| formula | space group | functional | result |
|---|---|---|---|
| CaCuSi4O10 | P4/ncc | r2SCAN+U | cell volume 809.6 Å³; number of formula units Z 4 |
| SrZnOTe | Cmc21 | PBEsol | cell volume 369.3 Å³; number of atoms in the cell 16 |
| Hf3Sc3Ru4Ga2 | I4/mmm | PBEsol | cell volume (Z = 2) 403.2 Å³ |
| CrHfPt6 | P4/mmm | LDA | cell volume 119.2 Å³; number of atoms in the cell 8; volume per atom 14.90 Å³ |
| vacancy-ordered double perovskite Cs2SnCl6 | Fm-3m | PBEsol | cell volume 1107 Å³; number of atoms in the cell 36 |
| ZnS | P63/mmc | PET-OMAD-S (machine-learned potential) | cell volume (Z = 2) 64.05 Å³; volume per atom 16.01 Å³ |
| KNpCl5 | C2/c | r2SCAN+rVV10 | cell volume (Z = 4) 867.4 Å³ |
| CaZnAgIn | F-43m | PBEsol | cell volume 324.0 Å³; number of atoms in the cell 16 |
| B1 CsF | - | PET-OMAD-S (machine-learned potential) | cell volume (Z = 4) 210.2 Å³ |
| RuSi2 | Fm-3m | AM05 | cell volume (Z = 4) 177.0 Å³ |
| Cs2NiFeO4 | P21/c | r2SCAN+U | cell volume 580.5 Å³; number of atoms in the cell 32 |
| KNbSe3 | R3m | MACE-MPA-0+D3(BJ) (machine-learned potential) | cell volume (hexagonal axes, Z = 3) 399.0 Å³ |
| Ti2VIr2CoAl2 | I222 | PBEsol | cell volume 435.4 Å³; number of atoms in the cell 32 |
| NaBa2Ni3O6 | C2/m | r2SCAN+U | cell volume 667.7 Å³; number of formula units Z 4 |
| LiNiIn4 | I4/mcm | PBE | cell volume 496.1 Å³; number of formula units Z 4 |
| MgZn2O3 | I4/mmm | SevenNet-l3i5 (machine-learned potential) | cell volume (Z = 2) 120.4 Å³; volume per atom 10.03 Å³ |
| PdAg2Zn | P4/mmm | r²SCAN | cell volume 62.56 Å³; number of atoms in the cell 4 |
| ZnGa2Te4 | P-42m | r2SCAN50 | cell volume 208.6 Å³; number of atoms in the cell 7 |
| TaV3Pt4 | I4/mmm | HISS | cell volume 230.8 Å³; number of atoms in the cell 16 |
| PdRh | P4/mmm | PBE | cell volume (Z = 1) 29.40 Å³; volume per atom 14.70 Å³ |
| Ba2IrAu | P21/m | r²SCAN | cell volume (8 atoms) 260.5 Å³ |
| wolframite-type MgWO4 | - | HSE06 | cell volume 131.1 Å³; number of formula units Z 2; volume per atom 10.93 Å³ |
| Sr-åkermanite (Sr2MgSi2O7) | P-421m | r2SCAN+rVV10 | cell volume 327.8 Å³; number of atoms in the cell 24 |
| SbTe4 | P4/mcc | PET-OMAD-S (machine-learned potential) | cell volume 309.1 Å³; number of atoms in the cell 10 |